Calculations on monoclinic Al2Si34C35O (#6) with hybrid DFT (HSE06) yield a calculated electronic band gap of 2.0 eV.

Calculations on HfZrS2Te2 (Cm) (+2% biaxial strain in the (100) plane, other dimensions held) with HSE06+D3(BJ) yield a calculated electronic band gap of 0.4 eV.